{"compound": "La2Al2Ge3", "space_group": "C2/m, #12", "method": "r²SCAN", "unit-cell volume (28 atoms) [Å³]": 668.9, "volume per atom [Å³]": 23.89}
{"compound": "AlSiSb", "space_group": "P3m1", "method": "GGA-PBEsol", "unit-cell volume (Z = 2) [Å³]": 156.7, "volume per atom [Å³]": 26.12}
{"compound": "In4AlP4As", "space_group": "Imm2, #44", "method": "HSE", "unit-cell volume [Å³]": 501.6, "number of formula units Z": 2}
{"compound": "K2Sn2O5", "space_group": "C2/m, #12", "method": "MACE-MPA-0 (machine-learned potential)", "unit-cell volume (Z = 2) [Å³]": 342.5}
{"compound": "Ta2MoCd", "space_group": "Fm-3m, #225", "method": "PET-OMat-S (machine-learned potential)", "unit-cell volume (Z = 4) [Å³]": 287.8}
{"compound": "Co6ZnGaPb4", "space_group": "P6/mmm, #191", "method": "GAM", "remark": "doubtful", "unit-cell volume [Å³]": 227.7, "number of formula units Z": 1}
{"compound": "Nb", "space_group": "Im-3m", "method": "r²SCAN", "unit-cell volume [Å³]": 36.61, "number of atoms in the cell": 2, "volume per atom [Å³]": 18.30}
{"compound": "TlAuSe2", "space_group": "Pmmm", "method": "r²SCAN", "unit-cell volume (Z = 1) [Å³]": 114.7, "volume per atom [Å³]": 28.68}
{"compound": "Hg2Zn", "space_group": "I4/mmm", "method": "r²SCAN", "unit-cell volume [Å³]": 129.3, "number of atoms in the cell": 6, "volume per atom [Å³]": 21.55}
{"compound": "TaNb3C2P2", "space_group": "P3m1", "method": "HSE", "unit-cell volume [Å³]": 107.1, "number of formula units Z": 1}
{"compound": "BeMg3Te4", "space_group": "Cm", "method": "PET-OMAD-S (machine-learned potential)", "unit-cell volume [Å³]": 483.1, "number of formula units Z": 2}
{"compound": "K4PaNb3O12", "space_group": "Im-3m, #229", "method": "r²SCAN", "unit-cell volume [Å³]": 547.6, "number of atoms in the cell": 40, "volume per atom [Å³]": 13.69}
{"compound": "CuInAsO5", "space_group": "P42/m, #84", "method": "r2SCAN+rVV10", "unit-cell volume [Å³]": 353.0, "number of formula units Z": 4}
{"compound": "La3YLu2Sb3Bi3", "space_group": "Cm, #8", "method": "PET-OMAD-S (machine-learned potential)", "unit-cell volume (Z = 2) [Å³]": 764.4}
{"compound": "AuInO2", "space_group": "P63/mmc", "method": "optPBE-vdW", "unit-cell volume [Å³]": 123.5, "number of formula units Z": 2}
{"compound": "InPS4", "space_group": "I-4, #82", "method": "PET-OMat-S (machine-learned potential)", "unit-cell volume (Z = 2) [Å³]": 315.5, "volume per atom [Å³]": 26.29}
{"compound": "Cu2SnBr6", "space_group": "R-3, #148", "method": "rVV10", "unit-cell volume (hexagonal axes) [Å³]": 751.2, "number of formula units Z": 3}
{"compound": "Sc3Ta3Ru10B4", "space_group": "Amm2, #38", "method": "r²SCAN", "unit-cell volume [Å³]": 540.0, "number of atoms in the cell": 40}
{"compound": "Ba3Ga4Sn4", "space_group": "Immm", "method": "r²SCAN", "unit-cell volume [Å³]": 654.9, "number of atoms in the cell": 22}
{"compound": "LiIr2Zn4", "space_group": "I4/mmm, #139", "method": "r²SCAN", "unit-cell volume (Z = 2) [Å³]": 206.4}
{"compound": "YIrSi3", "space_group": "I4mm, #107", "method": "r²SCAN", "unit-cell volume (Z = 2) [Å³]": 170.7, "volume per atom [Å³]": 17.07}
{"compound": "Cs3TlSc2Te6", "space_group": "C2/c, #15", "method": "HSE", "unit-cell volume (Z = 4) [Å³]": 2281}
{"compound": "Re2Co2Pd2GaAl", "space_group": "P-4m2, #115", "method": "HSE", "remark": "doubtful", "unit-cell volume (8 atoms) [Å³]": 110.8, "volume per atom [Å³]": 13.84}
{"compound": "Cs2MgZnAs2", "space_group": "P-4m2, #115", "method": "r2SCAN+rVV10", "unit-cell volume [Å³]": 172.3, "number of formula units Z": 1}
{"compound": "LaCa", "space_group": "P4/mmm, #123", "method": "GGA-PBE", "unit-cell volume [Å³]": 78.55, "number of formula units Z": 1}
{"compound": "Au3InSn3", "space_group": "R-3, #148", "method": "r²SCAN", "unit-cell volume (hexagonal axes) [Å³]": 1050, "number of formula units Z": 6}
{"compound": "hexagonal Gd2O2S", "method": "HSE", "unit-cell volume [Å³]": 85.77, "number of formula units Z": 1}
{"compound": "Ba3SiSe4O", "space_group": "R3m, #160", "method": "MACE-MPA-0 (machine-learned potential)", "unit-cell volume (hexagonal axes) [Å³]": 850.3, "number of atoms in the cell": 27, "volume per atom [Å³]": 31.49}
{"compound": "La2Se3", "space_group": "C2/c, #15", "method": "GGA-PBEsol", "unit-cell volume [Å³]": 670.2, "number of atoms in the cell": 20, "volume per atom [Å³]": 33.51}
{"compound": "Ba3Bi4", "space_group": "Cmcm, #63", "method": "r2SCAN+rVV10", "unit-cell volume [Å³]": 1099, "number of formula units Z": 4, "volume per atom [Å³]": 39.26}
{"compound": "BaTiF6", "space_group": "R-3m, #166", "method": "GGA-PBEsol", "unit-cell volume (hexagonal axes) [Å³]": 337.7, "number of formula units Z": 3}
{"compound": "CdGeN2", "space_group": "I-4m2, #119", "method": "LAK", "unit-cell volume [Å³]": 172.3, "number of atoms in the cell": 8, "volume per atom [Å³]": 21.53}